Calculated properties

* Li2Te (P4/nmm, tetragonal): DFT (PBEsol) unit cell volume (6 atoms) 124.4 Å³
* Na3S2O (P3, trigonal): MACE-MPA-0+D3(BJ) (machine-learned potential) cell volume V (12 atoms) 222.5 Å³
* Ti2RuMoN2 (Imm2, orthorhombic): r2SCAN+D3(BJ)+SOC cell volume V (12 atoms) 137.2 Å³, volume per atom 11.43 Å³
* CeRhAs (F-43m): DFT (r2SCAN) cell volume V (Z = 4) 257.9 Å³
* La2Ru2PbSi (P4mm, tetragonal): DFT (PBEsol) unit cell volume 137.6 Å³, number of atoms in the cell 6
* BaY2Mg2C3 (P-1, triclinic): DFT (r2SCAN) unit cell volume 1849 Å³, number of formula units Z 10
* Sr3NbRu2O9 (Cmmm): DFT (PBE) unit-cell volume 383.5 Å³, number of formula units Z 2
* Ca2NiN2 (I4/mmm, tetragonal): PET-OMat-S (machine-learned potential) unit-cell volume (10 atoms) 155.0 Å³
* TiTaSiGe (Pmmm, orthorhombic): DFT (PBEsol) unit cell volume 124.1 Å³, number of atoms in the cell 8
* CuAu-ordered GaAlN2 (P-4m2, tetragonal): DFT-LDA cell volume (4 atoms) 42.73 Å³, volume per atom 10.68 Å³
* NaO2 (Immm, orthorhombic): r2SCAN+rVV10 unit cell volume (Z = 2) 74.82 Å³
* LiF (Fm-3m): DFT (PBEsol) unit-cell volume (Z = 4) 64.13 Å³
* L21 Co2TiSn: RPBE cell volume 231.7 Å³, number of formula units Z 4
* Ti13Si3B20 (P-6m2): DFT (PBEsol) unit-cell volume (36 atoms) 342.7 Å³
* Nb3Si (I-4, tetragonal): DFT (r2SCAN) volume of the conventional unit cell (Z = 8) 545.3 Å³
* Mn2GaB2 (Cmmm, orthorhombic): SevenNet-l3i5 (machine-learned potential) unit cell volume 93.28 Å³, number of formula units Z 2
* AlInGa2Sb3As (Cm, monoclinic): MACE-MPA-0 (machine-learned potential) cell volume V 474.2 Å³, number of formula units Z 2
* tetragonal BiOBr (P4/nmm, tetragonal): hybrid DFT (HSE06) conventional cell volume (6 atoms) 140.0 Å³
* AmP (Fm-3m): DFT (PBEsol) unit cell volume 178.6 Å³, number of atoms in the cell 8
* Ti2CrN (R3m, rhombohedral): DFT (r2SCAN) cell volume V (hexagonal axes) 156.2 Å³, number of atoms in the cell 12
* LaCo2NiB2 (Cmmm, orthorhombic): DFT (PBEsol) conventional cell volume (12 atoms) 134.2 Å³
* PbCu2TeS2 (Cmc21, orthorhombic): DFT (PBEsol) unit-cell volume (Z = 4) 549.8 Å³, volume per atom 22.91 Å³
* InGa2BSb4 (Pm, monoclinic): DFT (PBEsol) unit-cell volume (8 atoms) 216.3 Å³
* Li2Ba2O3 (I213): hybrid DFT (HSE06) conventional cell volume (Z = 4) 513.2 Å³, volume per atom 18.33 Å³
* Hf2Ag (I4/mmm, tetragonal): DFT (PBE) volume of the conventional unit cell (6 atoms) 125.0 Å³
* InGaSTe (Fmmm, orthorhombic): DFT (r2SCAN) unit cell volume 889.9 Å³, number of formula units Z 8
* Ba2ZnAs2 (Ibam, orthorhombic): DFT (r2SCAN) unit cell volume (Z = 4) 615.0 Å³
* MgRh4CoGa2 (P4/mmm, tetragonal): DFT (PBEsol) conventional cell volume (8 atoms) 107.4 Å³
* Y2Hf2N3 (C2/m, monoclinic): DFT (r2SCAN) volume of the conventional unit cell (Z = 2) 212.0 Å³
* KV2Br5Cl (Cm, monoclinic): DFT (PBEsol) unit cell volume 531.5 Å³, number of formula units Z 2
* PdP2 (C2/c, monoclinic): hybrid DFT (HSE06) volume of the unit cell 200.9 Å³, number of formula units Z 4, volume per atom 16.74 Å³
* Ni5Ga4Al (P4/mmm, tetragonal): DFT (PBEsol) unit cell volume 118.3 Å³, number of formula units Z 1